Computed values

Calculations on sodium titanium chloride (Na2Ti3Cl8) [C2/m] with r2SCAN+U and HSE06 yield a frequency of the highest polar LO mode of 309 cm^-1.

With a dielectric-dependent hybrid with spin–orbit coupling, we obtain for the La0.5Y0.5Sc0.5In0.5O3–SrHfO3 heterointerface, (001) orientation, at the in-plane lattice constant of SrHfO3 (remark: this method failed a lab check: barrier for electrons) a conduction-band offset (SrHfO3 minus La0.5Y0.5Sc0.5In0.5O3) of -0.289 eV.

With r2SCAN+rVV10, we obtain for lanthanum bismuth oxide (LaBi5O9) [Cm] an E_hull of 76 meV atom⁻¹, a cohesive energy of the solid of 4.53 eV per atom, a crystal density of 8.96 g cm⁻³ and a ΔEf with SOC of -1.547 eV per atom.

With r2SCAN+rVV10, we obtain for Hf0.67Sr0.24Zr0.09Ox glass (remark: a learned potential made the glass) a mass per unit volume of 7.689 g cm⁻³, an E-modulus of 120.304 GPa, an average coordination number of the cations of 6.294, an average bond length d_avg of 2.219 Å and a per-atom formation energy of -3.660 eV per atom.

Calculations on strontium iron ruthenium oxide (Sr6FeRu2O12) [C2/m] with r2SCAN+U yield a principal component of the electric field gradient at the iron site of -4.00 ×10²¹ V/m², an electric field gradient asymmetry η at the iron nucleus of 0.07, a principal component of the electric field gradient at the ruthenium site of 3.29 ×10²¹ V/m², an electric field gradient asymmetry η at the ruthenium nucleus of 0.21, an absolute value of eQV_zz/h at the ruthenium nucleus of 36.6 MHz and a highest Ru NQR frequency of 10.9 MHz.

With r2SCAN meta-GGA, we obtain for Cu2AlSeS2 [Cc] an elastic stiffness constant C46 of -10.5 GPa.

With r2SCAN+rVV10, we obtain for Bi3AsSe3 [P21/m] an elastic stiffness constant C44 of 11.0 GPa, an elastic stiffness constant C55 of 5.3 GPa, an elastic stiffness constant C66 of 26.3 GPa, an elastic stiffness constant C15 of 1.6 GPa, an elastic stiffness constant C25 of 2.7 GPa and an elastic stiffness constant C35 of 1.2 GPa.

With HSE06 hybrid DFT, we obtain for the nitrogen-yttrium pair (N_O–Y_Hf) in monoclinic hafnium dioxide (remark: the host may rearrange around N_O–Y_Hf(+1)) a M_tot (q = +1) of 1 μB.

With r2SCAN meta-GGA, we obtain for HfNb3C4 [Cmmm] a rigidity modulus of 211 GPa, an E-modulus of 512 GPa, a Poisson ratio of 0.21, a crystal density of 9.10 g cm⁻³, a bulk modulus B of 296 GPa and a universal anisotropy index A^U of 0.14.

Calculations on p-type transport in rubidium copper tantalum sulfide (Rb2CuTaS4) [Fddd] with HSE06 with spin–orbit coupling yield a S (900 K, doping 1e+18 cm⁻³) of 810 uV/K, a S (900 K, doping 1e+19 cm⁻³) of 611 uV/K, a S (900 K, doping 1e+20 cm⁻³) of 413 uV/K and a S (900 K, doping 1e+21 cm⁻³) of 215 uV/K.

Calculations on electrons in Zn2Sn3O8 [C2/m] with r2SCAN with spin–orbit coupling yield a maximum PF/τ at room temperature of 2.0 ×10¹⁰ W/(m K² s), a maximum PF/τ at 600 K of 5.6 ×10¹⁰ W/(m K² s) and a maximum PF/τ at 900 K of 10 ×10¹⁰ W/(m K² s).

With r2SCAN meta-GGA, we obtain for intermetallic Ti6VGa5 [P2/m] an atomic volume of 15.6 Å^3/atom.